We ran SevenNet-l3i5 (machine-learned potential) on RhPt₂Al₂ (P-3m1, no. 164) and found that its unit cell volume is 78.08 Å³ and its number of formula units Z is 1.

We ran MACE-MPA-0 (machine-learned potential) on Ti₅Mo₄Ni (P4/mmm, no. 123) and found that its unit cell volume (10 atoms) is 154.8 Å³.

When TiNbO4 (P21/c) is calculated with PBE, the unit cell volume is 136.9 Å³, the number of formula units Z is 2 and the volume per atom is 11.41 Å³.

We ran r2SCAN+rVV10 on PbGeSe₂ (Cm, no. 8) and found that its unit cell volume is 220.7 Å³ and its number of atoms in the cell is 8.

We ran LDA on AgZnIn (P3m1) and found that its unit cell volume is 52.99 Å³ and its number of formula units Z is 1.

When MoHfTaC₃ (Imm2, no. 44) is calculated with r2SCAN, the unit cell volume (Z = 2) is 134.9 Å³.

We ran PBE on Hg₂PCl (R3m, no. 160) and found that its unit cell volume (hexagonal axes, Z = 3) is 362.6 Å³.

When ordered In₀.₅Ga₀.₅F₃ (R-3, no. 148) is calculated with r2SCAN+U, the unit cell volume (hexagonal axes) is 311.5 Å³ and the number of atoms in the cell is 24.

We ran PET-OMat-S (machine-learned potential) on B₃As₂Sb (P3m1, no. 156) and found that its unit cell volume is 92.81 Å³ and its number of atoms in the cell is 6.

When indium metal (In) (I4/mmm, no. 139) is calculated with PBE, the unit cell volume (2 atoms) is 55.33 Å³.

We ran r2SCAN+rVV10 on HgZn₃Se₃S (Cm, no. 8) and found that its unit cell volume is 368.8 Å³ and its number of formula units Z is 2.

When Rh₃Si₂ (P-3m1, no. 164) is calculated with PBEsol, the unit cell volume is 69.11 Å³ and the number of atoms in the cell is 5.

When GdTl₃ (Pm-3m, no. 221) is calculated with r2SCAN, the unit cell volume (Z = 1) is 107.1 Å³.

We ran r2SCAN+rVV10 on LiAsTe2 (Cc) and found that its unit cell volume is 429.0 Å³, its number of formula units Z is 4 and its volume per atom is 26.81 Å³.

When ThZrSe₆ (Pm, no. 6) is calculated with r2SCAN+rVV10, the unit cell volume (8 atoms) is 213.1 Å³.

We ran PBE on Ta3NbC4 (Pm-3m) and found that its unit cell volume is 89.83 Å³, its number of formula units Z is 1 and its volume per atom is 11.23 Å³.

When KScS₂ (R-3m, no. 166) is calculated with r2SCAN+rVV10, the unit cell volume (hexagonal axes, Z = 3) is 272.2 Å³.

When Ga5N2As2Sb (R3m) is calculated with r2SCAN, the unit cell volume (hexagonal axes) is 571.6 Å³ and the number of atoms in the cell is 30.

We ran r2SCAN+D3(BJ)-ATM on Rb₃ClIBr (Imm2, no. 44) and found that its unit cell volume is 501.8 Å³ and its number of formula units Z is 2.

When CaPbSn₂Te₄ (Imma, no. 74) is calculated with r2SCAN, the unit cell volume (32 atoms) is 1067 Å³.

We ran HSE06 on Ru2RhAl3 (P4/mmm) and found that its unit cell volume (Z = 1) is 78.67 Å³ and its volume per atom is 13.11 Å³.

When Ni₅Cu₇ (Cmmm, no. 65) is calculated with PBEsol, the unit cell volume (24 atoms) is 260.6 Å³.

When CePt₂Si₂ (P4/nmm, no. 129) is calculated with PBEsol, the unit cell volume is 172.4 Å³ and the number of atoms in the cell is 10.

When B2 nickel monoaluminide is calculated with MEAM (force field), the unit cell volume (2 atoms) is 23.81 Å³.

When SrLiN (I4mm, no. 107) is calculated with r2SCANh, the unit cell volume (6 atoms) is 94.80 Å³.

We ran HSE06 on ordered GaP₀.₂As₀.₈ (I-4m2, no. 119) and found that its unit cell volume (20 atoms) is 448.1 Å³ and its volume per atom is 22.41 Å³.

We ran r2SCAN+D3(BJ) on ordered Mg₀.₅Zn₀.₅O (P-6m2, no. 187) and found that its unit cell volume (4 atoms) is 44.11 Å³.

We ran r2SCAN+SOC on La₄CS₂ (Cmmm, no. 65) and found that its unit cell volume is 391.9 Å³, its number of atoms in the cell is 14 and its volume per atom is 28.00 Å³.

We ran r2SCAN on BeHgCdTe₃ (Imm2, no. 44) and found that its unit cell volume (Z = 2) is 368.8 Å³ and its volume per atom is 30.73 Å³.

When BaCaHf₂O₆ (P4/mmm, no. 123) is calculated with LDA, the unit cell volume (10 atoms) is 136.0 Å³.

When Zr₃ReAl₃Si₂ (P-62m, no. 189) is calculated with HSE06, the unit cell volume (Z = 1) is 154.8 Å³.

We ran PBEsol on NaAu5 (P6/mmm) and found that its unit cell volume is 119.8 Å³ and its number of atoms in the cell is 6.